Computed values

Q: What does HSE06 + SOC give for p-type transport in MgBi2Se4 (R-3m)?
A: The max. power factor/τ (T = 300 K) is 2.4 ×10¹⁰ W/(m K² s).

Q: What does HSE06 + SOC give for p-type transport in PdAg2CaF6 (C2/m) (remark: The holes are so heavy that they may hop rather than move in bands, which the calculation assumes)?
A: The max. power factor/τ (T = 300 K) is 12 ×10¹⁰ W/(m K² s), the max. power factor/τ (T = 600 K) is 16 ×10¹⁰ W/(m K² s) and the max. power factor/τ (T = 900 K) is 16 ×10¹⁰ W/(m K² s).

Q: What does HSE06 + SOC give for p-type transport in Ba2SeO5 (I4mm) (remark: The holes are so heavy that they may hop rather than move in bands, which the calculation assumes)?
A: The max. power factor/τ (T = 300 K) is 9.8 ×10¹⁰ W/(m K² s), the max. power factor/τ (T = 600 K) is 13 ×10¹⁰ W/(m K² s) and the max. power factor/τ (T = 900 K) is 11 ×10¹⁰ W/(m K² s).

Task: estimate the r2SCAN + SOC result for n-type carriers in tin monotelluride (Pnma) (remark: The undoped crystal's own electrons and holes change the coefficient by 10 μV/K or more up to 10¹⁸ per cm³ at 300 K, up to 10¹⁹ at 600 K and up to 10¹⁹ at 900 K, and the second set's often at heavier doping and lower temperature too. Those values hang on the gap, and on giving electrons and holes the same relaxation time. r2SCAN usually makes a gap too narrow. HSE06 gives these bands a gap of 0.37 eV).
Answer: maximum power factor divided by relaxation time at 600 K with a Seebeck coefficient magnitude of at least 100 μV/K 22 ×10¹⁰ W/(m K² s) and maximum power factor divided by relaxation time at 900 K with a Seebeck coefficient magnitude of at least 100 μV/K 53 ×10¹⁰ W/(m K² s)

Task: estimate the HSE06 + SOC result for n-type carriers in Ca4P2Te (I-42d).
Answer: max. power factor/τ (T = 300 K) 26 ×10¹⁰ W/(m K² s), max. power factor/τ (T = 600 K) 49 ×10¹⁰ W/(m K² s) and max. power factor/τ (T = 900 K) 61 ×10¹⁰ W/(m K² s)

Task: estimate the r2SCAN + SOC result for n-type carriers in CuGeON (Pmc2_1).
Answer: max. power factor/τ (T = 300 K) 3.0 ×10¹⁰ W/(m K² s), max. power factor/τ (T = 600 K) 12 ×10¹⁰ W/(m K² s) and max. power factor/τ (T = 900 K) 26 ×10¹⁰ W/(m K² s)

Task: estimate the HSE06 + SOC result for n-type carriers in BiAsTeSe2 (R3m).
Answer: maximum power factor divided by relaxation time at 300 K with a Seebeck coefficient magnitude of at least 100 μV/K 1.5 ×10¹⁰ W/(m K² s), maximum power factor divided by relaxation time at 600 K with a Seebeck coefficient magnitude of at least 100 μV/K 9.2 ×10¹⁰ W/(m K² s) and maximum power factor divided by relaxation time at 900 K with a Seebeck coefficient magnitude of at least 100 μV/K 20 ×10¹⁰ W/(m K² s)

Q: What does r2SCAN + SOC give for p-type transport in triclinic Na4P4O12·4H2O (remark: The holes are so heavy that they may hop rather than move in bands, which the calculation assumes)?
A: The max. power factor/τ (T = 300 K) is 2.2 ×10¹⁰ W/(m K² s), the max. power factor/τ (T = 600 K) is 2.0 ×10¹⁰ W/(m K² s) and the max. power factor/τ (T = 900 K) is 1.9 ×10¹⁰ W/(m K² s).

Task: estimate the r2SCAN + SOC result for p-type transport in Bi2RuNiZr2 (I-42d) (remark: The undoped crystal's own electrons and holes change the coefficient by 10 μV/K or more up to 10¹⁸ per cm³ at 600 K and up to 10¹⁹ at 900 K, and the second set's often at heavier doping and lower temperature too. Those values, of which some even have their sign reversed, hang on the gap, and on giving electrons and holes the same relaxation time. HSE06 gives these bands a gap of 0.67 eV).
Answer: maximum power factor divided by relaxation time at 300 K with a Seebeck coefficient magnitude of at least 100 μV/K 11 ×10¹⁰ W/(m K² s)

Q: What does r2SCAN + SOC give for p-type transport in Ir2SrP2 (P3_221) (remark: The undoped crystal's own electrons and holes change the coefficient by 10 μV/K or more up to 10¹⁸ per cm³ at 300 K, up to 10²⁰ at 600 K and up to 10²⁰ at 900 K, and the second set's often at heavier doping and lower temperature too. Those values, of which some even have their sign reversed, hang on the gap, and on giving electrons and holes the same relaxation time. r2SCAN usually makes a gap too narrow. HSE06 gives these bands a gap of 0.51 eV)?
A: The max. power factor/τ (T = 300 K) is 15 ×10¹⁰ W/(m K² s), the max. power factor/τ (T = 600 K) is 27 ×10¹⁰ W/(m K² s) and the max. power factor/τ (T = 900 K) is 32 ×10¹⁰ W/(m K² s).

Q: What does HSE06 give for p-type transport in erbium oxyselenide (P-3m1)?
A: The max. power factor/τ (T = 300 K) is 15 ×10¹⁰ W/(m K² s), the max. power factor/τ (T = 600 K) is 32 ×10¹⁰ W/(m K² s) and the max. power factor/τ (T = 900 K) is 47 ×10¹⁰ W/(m K² s).

Q: What does HSE06 + SOC give for holes in La2O2(SO4) (C2/c)?
A: The max. power factor/τ (T = 300 K) is 29 ×10¹⁰ W/(m K² s), the max. power factor/τ (T = 600 K) is 35 ×10¹⁰ W/(m K² s) and the max. power factor/τ (T = 900 K) is 34 ×10¹⁰ W/(m K² s).